Calculated properties

At the G0W0@r2SCAN level, MgMnP<sub>2</sub>O<sub>6</sub> in P312 (start: r²SCAN) shows a r2SCAN+G0W0 band gap of 7.05 eV, a minimum spin-conserving direct band gap (r2SCAN+G0W0) of 7.10 eV, an energy separation between spin-up and spin-down conduction band edges from one-shot GW on r2SCAN of 0.00 eV and a spin splitting ΔE<sub>VBM</sub> (G₀W₀/r²SCAN) of 0.00 eV.
According to G0W0@r2SCAN, MnNbO<sub>3</sub> in P-1 (start: r²SCAN) has a r2SCAN+G0W0 band gap of 1.63 eV, a minimum spin-conserving direct band gap (r2SCAN+G0W0) of 1.84 eV, an energy separation between spin-up and spin-down conduction band edges from one-shot GW on r2SCAN of 0.00 eV and a spin splitting ΔE<sub>VBM</sub> (G₀W₀/r²SCAN) of 0.00 eV.